DFT results

SG4 predicts that antifluorite Be₂C has a cell volume V of 79.91 Å³ and a number of atoms in the cell of 12.